Simulation summary

## orthorhombic Cu2CdIn2Se5 in C2221, partner: Ag(001)
r²SCAN results
work of adhesion at the interface with Ag(001) calculated with the r2SCAN functional: 0.67 J m⁻²
wetting ratio Wad/2γ with Ag(001) (r²SCAN): 0.34
γ_int with Ag(001) (r2SCAN): 0.86 J m⁻²